Calculated properties

| Compound | Space group | Case | Functional | Result |
|---|---|---|---|---|
| Rb3AuO(110)/CaTe(100) junction | - | - | r2SCAN+rVV10 | W_sep 0.22 J m-2; shortest nearest-neighbor distance across the interface 3.51 Å; interface dipole (ID) -1.30 eV |
| CsRbAuSb | P21/m | - | r2SCAN+rVV10 | conduction-band effective mass 0.52 mₑ |
| IrO2 | P42/mnm | +2% uniaxial strain along [100] | HISS+SOC | lowest zone-center optical phonon frequency (negative if imaginary) -152.9 1/cm |
| CdGeAsP | I212121 | - | SCAN | mean atomic volume 24 Å3/atom |
| CaMoO4(010) | C2/m, #12 | terminated by 2 O (out of 6 O), with Ca, a half layer of Mo, 4 O (out of 6 O) and Ca2Mo2O4 beneath, from the bulk band edges | DFT (r2SCAN) | E_vac − E_CBM 2.7 eV |
| Hf2TiAu | P4/mmm, #123 | - | DFT (r2SCAN) | optical absorption per unit volume of a small spherical particle in water between 400 and 700 nm 16 μm²/μm³; optical absorption per unit volume of a small spherical particle in water between 700 and 1350 nm 3.5 μm²/μm³ |
| Ca3Ag4Ge4 | Immm, #71 | - | DFT (r2SCAN) | elastic tensor component C11 116 GPa; elastic tensor component C12 42.4 GPa; elastic tensor component C13 43.2 GPa; elastic tensor component C22 122 GPa; elastic tensor component C23 44.7 GPa; elastic tensor component C33 115 GPa |
| Ag4HgGe2S7 | Cc, #9 | - | r2SCANh, of the electrons alone, at long wavelengths | birefringence Δn 0.107; refraction index 2.543 |
| KSrLa3Te10 | I4mm, #107 | - | r2SCAN, for the best-conducting or the mean polarisation | E_pl of the lowest plasmon mode (best-conducting or average polarization) 2.29 eV |
| Sr2Zn3As2O2 | I4/mmm, #139 | - | DFT (r2SCAN) | elastic tensor component C11 169 GPa; elastic tensor component C12 64.9 GPa; elastic tensor component C13 36.8 GPa; elastic tensor component C33 95.9 GPa; elastic tensor component C44 40.8 GPa; elastic tensor component C66 57.6 GPa |
| FePd6 | C2/m, #12 | - | DFT (r2SCAN) | rigidity modulus 61.2 GPa; Young's modulus (Y) 165 GPa; Poisson's ratio σ 0.35; density 11.3 g cm⁻³; bulk modulus B 185 GPa; universal anisotropy factor A_U 1.3 |
| CsN3(101)/ZnO(10-10) junction | - | - | r2SCAN+rVV10 | W_sep 0.73 J m-2; shortest nearest-neighbor distance across the interface 2.13 Å; interface dipole (ID) -1.93 eV |